DFT results

Be8HfSc3 in Fmmm / DFT-LDA / electronic density of states near the Fermi level (within about 0.4 eV): 0.671 states/eV per atom
Ni3PdPt4Ga4 in Cm / r2SCAN meta-GGA / electronic density of states near the Fermi level (within about 0.4 eV): 0.547 states/eV per atom
Fe7Co5PtNi in P4mm / DFT (PBEsol) / electronic density of states near the Fermi level (within about 0.4 eV): 0.952 states/eV per atom / spin polarisation in the vicinity of the Fermi level: -61.73 % / maximum spin magnetic moment on a single atom: 2.779 μ_B
La3Rh9B2Ge in P-3m1 / mBEEF / electronic density of states near the Fermi level (within about 0.4 eV): 0.543 states/eV per atom